Calculated properties

PET-OMat-S (machine-learned potential) gives CaMgIn in I4/mmm, No. 139 a unit cell volume (12 atoms) of 342.3 Å³.
PET-MAD-S 1.6 (machine-learned potential) gives La<sub>2</sub>GeMoO<sub>8</sub> in I-4, No. 82 a unit cell volume (24 atoms) of 326.7 Å³.
r²SCAN gives BaSn4 in I4/mmm a unit cell volume of 325.9 Å³ and a number of atoms in the cell of 10.
r²SCAN gives KYPb in Pnma, No. 62 a unit cell volume (Z = 4) of 433.3 Å³ and a volume per atom of 36.11 Å³.
r²SCAN gives Na<sub>3</sub>TbHfO<sub>5</sub> in P4/nmm, No. 129 a unit cell volume (Z = 2) of 286.0 Å³.
PBE+U predicts that NaVMo2O8 in C2/c has a unit cell volume (48 atoms) of 570.7 Å³.
TM gives Pb<sub>2</sub>RuTaO<sub>6</sub> in P4/mmm, No. 123 a conventional cell volume (Z = 1) of 130.0 Å³ and a volume per atom of 13.00 Å³.
r²SCAN predicts that Ga5SiTe4 in I4/m has a cell volume of 525.3 Å³ and a number of formula units Z of 2.
HSE gives ScOs<sub>2</sub> in P6<sub>3</sub>/mmc, No. 194 a unit-cell volume of 196.4 Å³ and a number of formula units Z of 4.
LDA gives CaAlIn in I4/mmm, No. 139 a unit cell volume of 283.9 Å³, a number of atoms in the cell of 12 and a volume per atom of 23.65 Å³.
r²SCAN gives MgZr in R-3m, No. 166 a cell volume (hexagonal axes, 6 atoms) of 134.4 Å³.
r²SCAN predicts that B19 WIr in Pmma has a unit-cell volume of 59.81 Å³ and a number of atoms in the cell of 4.
GGA-PBEsol predicts that InNbC<sub>2</sub> in P6<sub>3</sub>mc, No. 186 has a cell volume (Z = 2) of 121.9 Å³.
GGA-PBEsol predicts that half-Heusler LiCdN in F-43m, No. 216 has a unit cell volume of 149.6 Å³, a number of formula units Z of 4 and a volume per atom of 12.46 Å³.
GGA-PBE predicts that Cd2SnO4 in Pbam has a conventional cell volume of 184.0 Å³ and a number of formula units Z of 2.
r²SCAN gives TiCr<sub>4</sub>Mo<sub>2</sub> in R-3m, No. 166 a volume of the conventional unit cell (hexagonal axes) of 277.4 Å³ and a number of atoms in the cell of 21.